Simulation summary

At the r2SCAN+rVV10 level, RbMn4P3 in P4/mmm shows a density of 4.11 g/cm³ and a cohesive energy of 3.80 eV/atom. According to r2SCAN, hexagonal MnNiAs in P63/mmc has a density of 7.23 g/cm³, an energy above competing phases of 149 meV/atom, a cohesive energy of 3.85 eV/atom and a states at Fermi level of 0.28 per eV per atom. At the r2SCAN+rVV10 level, trigonal Rb2Mn3Cl8 in P-3m1 shows a density of 2.58 g/cm³, an energy above competing phases of 123 meV/atom and a cohesive energy of 3.52 eV/atom. According to r2SCAN, orthorhombic Sc2Ni2In in Cmmm has a density of 6.16 g/cm³, an energy above competing phases of 6 meV/atom, a cohesive energy of 4.49 eV/atom and a states at Fermi level of 0.58 per eV per atom.